Cl$_6$NpY [C2] was studied in r2SCAN+rVV10, where its effective density of states in the valence band at 300 K equals 1e+21 per cm³, its ΔE to next VB (same spin) equals 0.05 eV and its E$_{VBM}$ − E$_{VBM}$(opposite spin) equals 2.67 eV. AsC$_4$Ta$_2$TiV$_2$ [P6$_3$/mmc] was studied in DFT (r2SCAN), where its V/N equals 11.2 Å^3/atom. Within optB86b-vdW, the (010) surface of HfTiNiSi3 [Amm2] (7.4 Å film) is found to have a computed E$_g$ of 0.00 eV. Within DFT (r2SCAN), NiAs-type NbS is found to have an imaginary part of the interband dielectric function at 0.5 eV of 63, an imaginary part of the interband dielectric function at 0.75 eV of 43, an imaginary part of the interband dielectric function at 1 eV of 38, an imaginary part of the interband dielectric function at 1.25 eV of 21, an imaginary part of the interband dielectric function at 1.5 eV of 21 and an imaginary part of the interband dielectric function at 2 eV of 19. BP(110)/rhombohedral LaAlO$_3$(10$\bar{1}$4) was studied in r2SCAN+rVV10, where its W$_{sep}$ equals 1.84 J/m^2, its shortest interatomic distance across the interface equals 1.49 Å and its interface dipole potential equals 1.74 eV. Within r2SCAN+U, Al$_4$Cu$_3$O$_8$ [P2$_1$/c] is found to have a density of 4.83 g/cm3 and a decomposition energy (negative if stable) of 43 meV atom⁻¹. Ca$_3$LaO$_{12}$Ti$_4$ [Pm] was studied in r2SCAN+U, where its La 5d orbital occupancy per atom equals 1.2, its centroid of the occupied La 5d PDOS (E$_F$ = 0) equals -5.94 eV, its La 4f orbital occupancy per atom equals 0.2, its centroid of the occupied La 4f PDOS (E$_F$ = 0) equals -4.81 eV, its Ti 3d orbital occupancy per atom equals 2.0 and its centroid of the occupied Ti 3d PDOS (E$_F$ = 0) equals -5.94 eV. Positive charge carriers (holes) in O$_9$Sr$_3$W$_2$ [C2/c] was studied in HSE06+SOC, where its maximum S²σ/τ at 300 K equals 13 ×10¹⁰ W/(m K² s), its maximum S²σ/τ at 600 K equals 19 ×10¹⁰ W/(m K² s) and its maximum S²σ/τ at 900 K equals 22 ×10¹⁰ W/(m K² s). Within r2SCAN shifted to the HSE06 gap, CaN$_4$Sc$_2$Si [Cmcm] is found to have a refractive index along the a axis at 589 nm of 2.61, a n$_b$(589 nm) of 2.62 and an index of refraction along c at a wavelength of 589 nm of 2.46. Within DFT (r2SCAN), CaOSeZn [P6$_3$mc] is found to have a dimensionless Fröhlich coupling strength for electrons of 1.02, a conduction-band polaron binding energy of 43 meV, a polaron mass for electrons of 0.28 m_e, a hole–LO-phonon Fröhlich coupling α$_h$ of 1.87, a binding energy of the hole polaron of 81 meV and a h⁺ polaron eff. mass of 1.3 m_e. Se on P's site in MnP4 [Cc] (site 4a at 0.2 0.25 0.44, in the growth that favours it most) was studied in r2SCAN with HSE06 band edges (remark: further charges may be stable), where its defect formation energy E^f for a mid-gap Fermi level equals 1.17 eV. Br on Te's site in BaTe2 [I4/mcm] was studied in r2SCAN+rVV10 with HSE06 band edges, where its unpaired-electron count n$_{unp}$ at a net charge of +1 equals 0.00, its unpaired-electron count n$_{unp}$ at a net charge of 0 equals 1 and its unpaired-electron count n$_{unp}$ at a net charge of -1 equals 0.00.